formula & symmetry & theory & result \\
\hline
Zn$_2$CaO$_3$ & No. 71 & HSE06 & unit cell volume (12 atoms) 138.8 Å³; volume per atom 11.57 Å³ \\
CuIr & No. 70 & LDA & unit cell volume (16 atoms) 199.9 Å³ \\
Ge$_7$Sb & No. 160 & LDA & unit cell volume (hexagonal axes) 473.2 Å³; number of formula units Z 3 \\
CuTa$_2$B$_2$ & No. 13 & r2SCAN & unit cell volume 911.2 Å³; number of formula units Z 16 \\
Be$_3$Pd$_2$Y & No. 65 & r2SCAN & unit cell volume (Z = 2) 164.5 Å³ \\
WMo$_3$S$_8$ & No. 44 & rVV10 & unit cell volume 445.3 Å³; number of atoms in the cell 24 \\
SnSi$_3$ & No. 115 & GFN1-xTB (tight binding) & unit cell volume (4 atoms) 96.38 Å³ \\
MgN$_2$ & No. 166 & vdW-DF3-opt2 & unit cell volume (hexagonal axes, 9 atoms) 92.88 Å³; volume per atom 10.32 Å³ \\
SnSe$_5$ & No. 12 & r²SCAN+rVV10 & unit cell volume (Z = 2) 304.0 Å³ \\
RbVH2P2O6 & Cmc21 & r²SCAN+U & unit cell volume (48 atoms) 632.6 Å³ \\
NaK$_2$P & No. 186 & r2SCAN & unit cell volume (Z = 2) 252.3 Å³ \\
InNi4 & Immm & PBEsol & unit cell volume 121.5 Å³; number of atoms in the cell 10 \\